MACE-MPA-0 (machine-learned potential) predicts that MgGeAl2In2S8 (Cm) has a unit cell volume of 601.7 Å³, a number of formula units Z of 2 and a volume per atom of 21.49 Å³.

r2SCANh predicts that orthorhombic InBiBa<sub>2</sub>Se<sub>5</sub> (Cmc2<sub>1</sub>, #36) has a cell volume V (36 atoms) of 1115 Å³.

r2SCAN meta-GGA predicts that orthorhombic NiV<sub>3</sub>Sb<sub>4</sub> (Cmcm, #63) has a unit-cell volume of 642.2 Å³, a number of atoms in the cell of 32 and a volume per atom of 20.07 Å³.

SevenNet-l3i5 (machine-learned potential) gives rhombohedral Ca<sub>4</sub>N<sub>2</sub>ClI (R-3m, #166) a unit cell volume (hexagonal axes, 24 atoms) of 510.6 Å³.

HSEsol predicts that orthorhombic PtRu<sub>3</sub>Zr<sub>2</sub>Si<sub>2</sub>Ge (Amm2, #38) has a unit cell volume (Z = 2) of 268.9 Å³ and a volume per atom of 14.94 Å³.

MACE-MPA-0 (machine-learned potential) predicts that cubic scandium aluminate (ScAlO<sub>3</sub>) (Pm-3m, #221) has a cell volume V (Z = 1) of 47.93 Å³.

DFT-LDA predicts that cubic PbLa<sub>3</sub>Te<sub>4</sub> (Pm-3m, #221) has a unit cell volume (Z = 1) of 258.9 Å³.

MACE-MPA-0 (machine-learned potential) gives ZrCuGa (P-6m2) a volume of the conventional unit cell (6 atoms) of 99.93 Å³.

r2SCAN+rVV10 gives trigonal GeSb<sub>4</sub>Te<sub>4</sub> (P-3m1, #164) a volume of the conventional unit cell of 277.7 Å³, a number of atoms in the cell of 9 and a volume per atom of 30.85 Å³.

r2SCAN meta-GGA predicts that tetragonal AlZn<sub>2</sub>Cr (P4/mmm, #123) has a unit cell volume of 56.68 Å³, a number of atoms in the cell of 4 and a volume per atom of 14.17 Å³.

EAM (force field) gives tetragonal TaW<sub>5</sub> (P4/mmm, #123) a cell volume V of 96.78 Å³, a number of formula units Z of 1 and a volume per atom of 16.13 Å³.

rev-vdW-DF2 gives orthorhombic digallium pentatelluride (Ga<sub>2</sub>Te<sub>5</sub>) (Cmc2<sub>1</sub>, #36) a unit cell volume (28 atoms) of 897.9 Å³.